DFT results

According to PBEsol, Fe8Co in I4/mmm has an electrical resistivity at 300 K of 7.1 uOhm cm.
According to r2SCAN, Ti2NiAl8 in P4/mmm has an electrical resistivity at 300 K of 27.1 uOhm cm.
At the r2SCAN level, TiV3C2P2 in P3m1 shows an electrical resistivity at 300 K of 25.7 uOhm cm.
According to PBEsol with spin–orbit coupling, YPt5Al2 in I4/mmm has an electrical resistivity at 300 K of 13.0 uOhm cm.
At the r2SCAN level, Ti2Ta2In in I4/mmm shows an electrical resistivity at 300 K of 31.0 uOhm cm.
At the r2SCAN level, YCuAl in P-62m shows an electrical resistivity at 300 K of 32.0 uOhm cm.
According to r2SCAN, YNb2B6 in P6/mmm has an electrical resistivity at 300 K of 11.4 uOhm cm.
According to PBEsol, MnAl2 in Cmcm has an electrical resistivity at 300 K of 45.0 uOhm cm.
At the r2SCAN level, OsRh3Be16Al4 in P3m1 shows an electrical resistivity at 300 K of 21.2 uOhm cm.
At the r2SCAN level, ScTa2Zn6 in P6/mmm (remark: doubtful) shows an electrical resistivity at 300 K of 60.0 uOhm cm.
At the r2SCAN level, Y3ScC2Te2 in P3m1 (on the lattice of Y3ScC2Se2) (remark: doubtful) shows an electrical resistivity at 300 K of 49.4 uOhm cm.
At the PBEsol level, La3GdO in Pm-3m shows an electrical resistivity at 300 K of 47.0 uOhm cm.
According to r2SCAN, Sm3Rh2 in R-3 has an electrical resistivity at 300 K of 170.0 uOhm cm.
At the PBEsol level, LaNiAl2 in Cmcm shows an electrical resistivity at 300 K of 31.8 uOhm cm.
At the PBEsol level, HfZrCSe in R3m (at the lattice parameters of HfZrCS) (remark: doubtful) shows an electrical resistivity at 300 K of 24.9 uOhm cm.
According to r2SCAN, Y3Mg3PdCu2 in P-62m has an electrical resistivity at 300 K of 49.0 uOhm cm.